Computed values

Formula & Symmetry & Case & Method & Remark & Result \\
\hline
calcium palladium fluoride (CaPdF4) & I4/mcm & (100) facet, outermost layer 2 F, subsurface CaPd, from the bulk band edges & DFT (r2SCAN) & - & CBM depth below vacuum 5.46 eV \\
orthorhombic osmium diboride & Pmmn & - & AM05 & - & second-order elastic constant C33 820 GPa; second-order elastic constant C44 212 GPa; second-order elastic constant C66 201 GPa \\
cubic perovskite Cl3RbSr & - & - & r²SCAN+rVV10 & - & linear pressure coefficient of Eg 92.7 meV/GPa; calculated volumetric deformation potential of the energy gap -2.25 eV; calculated aV (lowest direct gap) -1.90 eV; bulk modulus (K) 24.3 GPa \\
As4Hf2NiPd3Zr & Pm & n-type carriers & HSE06 + SOC & - & thermopower S with 1e+18 carriers/cm³ at 900 K -4 uV/K; thermopower S with 1e+19 carriers/cm³ at 900 K -5 uV/K; thermopower S with 1e+20 carriers/cm³ at 900 K -10 uV/K; thermopower S with 1e+21 carriers/cm³ at 900 K -39 uV/K \\
Sb8Te9 & R-3m & - & DFT (r2SCAN) & - & modulus of rigidity (G) 15 GPa; elastic modulus 38 GPa \\
La2O2Sb3Sr4 & I4/mmm & - & r²SCAN+rVV10 & - & bulk modulus B0 52 GPa \\
sodium indium plutonium fluoride (Na2InPuF8) & Pmmm & - & DFT (r2SCAN) & - & density of states effective mass for electrons 6.3 m₀; NC (300 K) 4e+20 cm⁻³; CB1–CB2 separation within the CBM spin channel 0.14 eV; spin splitting between the conduction band edges 0.15 eV; effective mass (holes) 39 m₀; m*_DOS,h 18 m₀ \\
CrB-type vanadium monoboride & - & (110) facet, outermost layer V, subsurface B & DFT (r2SCAN) & - & outward displacement of the outermost V atoms relative to the slab centre -0.19 Å \\
intermetallic ScTiAu6 & Pmm2 & - & DFT (r2SCAN) & - & elastic modulus c11 233 GPa; elastic modulus c12 108 GPa; elastic modulus c13 101 GPa; elastic modulus c22 188 GPa; elastic modulus c23 129 GPa; elastic modulus c33 242 GPa \\
intermetallic Sr2Cu7Al12 & P-3 & - & DFT (r2SCAN) & - & E_f -0.23 eV per atom \\
Ca2Ag3USe6 & C2/m & - & r²SCAN+rVV10 & - & splitting between the top valence band and the next same-spin band 0.00 eV \\
thallium aluminum fluoride (Tl4AlF7) & C2/m & - & r²SCAN+rVV10 shifted to the HSE06 gap & - & optical absorption edge at 1 μm⁻¹ (direct transitions only) 4.49 eV; calculated absorption onset relative to the band gap 0.31 eV; optical absorption edge at 10 μm⁻¹ (direct transitions only) 4.61 eV; absorption coefficient at 589 nm from direct transitions 0.00 per μm; ideal PCE at 0.5 μm absorber thickness (direct transitions only) 0.0 % \\
intermetallic TiNbWAg & Pmmm & - & DFT (r2SCAN) & - & theoretical density 10.73 g/cm^3; average nearest-neighbor distance 2.755 Å; length of lattice vector a 3.294 Å; cell parameter along the b axis 4.417 Å; cell length c 4.598 Å; average nearest-neighbor distance at the 8-coordinate Ag site 2.792 Å \\
intermetallic La2Rh2Ga & C2/c & - & DFT (r2SCAN) & - & L* value 76; a* coordinate in CIELAB color space 2; CIELAB yellow-blue coordinate b* -1; C* (CIELAB color) 2 \\
Mg4Te3Se & Pmm2 & - & the study of doping limits (r²SCAN+rVV10, against HSE06's band edges) & - & n-type doping limit below the conduction band minimum -0.40 eV; Fermi-level limit for hole doping, measured upward from the top of the valence band 0.24 eV; minimum of the electron and hole doping limits -0.40 eV \\
Li5AlS4 & P21/m & Ge substituting for Al, 1 in 4 & hybrid DFT (HSE06) & - & calculated largest spacing between adjacent energy levels near the Fermi level 2.128 eV; calculated HOMO-LUMO gap 0.813 eV; M_tot per cell 1 Bohr magnetons; highest spin moment of any atom 0.199 Bohr magnetons \\
intermetallic Y2FePt9 & P4/mmm & - & DFT (r2SCAN) & - & worst-axis ρ0λ 20.2 ×10⁻¹⁶ Ω m²; current spin polarisation P 8 % \\
cadmium lutetium nitride (CdLu3N) & Pm-3m & - & TM & - & DOS within ~0.2 eV of EF 0.769 states/eV per atom \\
SrCa3Pt & Cmmm & - & DFT (r2SCAN) & - & imaginary dielectric function ε2 (interband only) at 3 eV 3.5; imaginary dielectric function ε2 (interband only) at 5 eV 2.5 \\
Ac2CuGaO6 & P4/mmm & - & DFT (r2SCAN) & - & net magnetic moment μ 0.00 μ_B/atom \\
Sr2Eu2SbAsO & I4mm & - & hybrid DFT (HSE06) & - & calculated energy band gap 0.69 eV \\
NiO6SbSc2 & R-3 & - & r²SCAN+U+rVV10 & - & highest magnetic moment on any atom 1.69 Bohr magnetons; saturation magnetic polarisation Js 0.00 T; E(lowest non-FM order) − E(FM) -5 meV per magnetic atom \\
cobalt iridium germanide (CoIrGe2) & Pmc21 & - & DFT-PBEsol & - & GH 80.30 GPa; E_VRH 210.9 GPa; νH 0.313; longitudinal wave speed cL in a polycrystal 4.979 km/s; transverse sound velocity vt of the polycrystalline aggregate 2.597 km/s; elastic-constant Debye temperature TD 360.5 K \\
intermetallic TaV2W3Mo6 & Cmmm & - & DFT (r2SCAN) & - & L* value 81; a* coordinate in CIELAB color space 1; CIELAB yellow-blue coordinate b* 0.00; C* (CIELAB color) 2 \\
intermetallic V4Rh4Co & I4/mmm & (001) facet, film 5.5 angstroms in thickness & r²SCAN+rVV10 & - & DOS within ~0.2 eV of EF 0.950 states/eV per atom; DOS spin polarization near EF 19.01 %; highest spin moment of any atom 1.958 Bohr magnetons \\
GeS6Si2 & C2/c & n-type carriers & r²SCAN + SOC & - & (S²σ/τ)_max at T = 300 K subject to abs(S) ≥ 100 μV/K 9.5 ×10¹⁰ W/(m K² s) \\
CCuS2W2 & P3m1 & - & PET-OMAD-S (machine-learned potential) & doubtful: the cell is unstable against strain in DFT & bulk modulus B0 170 GPa \\
CoCuO8S2 & P21/c & - & r²SCAN+U shifted to the HSE06 gap & - & static refractive index n(0) 1.75; ion-clamped dielectric constant 3.06; RI at 589 nm 1.79; static electronic birefringence 0.093; birefringence at 589 nm 0.128; Abbe's number 20 \\
zirconium nickel silicide (ZrNiSi) & Pnma & n-type carriers & HSE06 + SOC & - & thermopower S with 1e+18 carriers/cm³ at 300 K -25 uV/K; thermopower S with 1e+19 carriers/cm³ at 300 K -25 uV/K; thermopower S with 1e+20 carriers/cm³ at 300 K -24 uV/K; thermopower S with 1e+21 carriers/cm³ at 300 K -45 uV/K \\
lanthanum cobalt carbide (La4Co3C5) & C2/m & - & DFT (r2SCAN) & - & worst-axis ρ0λ 63.8 ×10⁻¹⁶ Ω m² \\
intermetallic CuAu3Al2 & C2/m & - & DFT (r2SCAN) & - & R at λ = 450 nm 60 %; R at λ = 550 nm 63 %; R at λ = 633 nm 65 %; R at λ = 650 nm 65 % \\
cubic YSb(100)/cubic PbS(100) junction, coincidence cell 2 & - & - & r²SCAN+rVV10 & - & d_min (film–substrate) 2.85 Å; interface dipole potential step ΔV 0.185 eV \\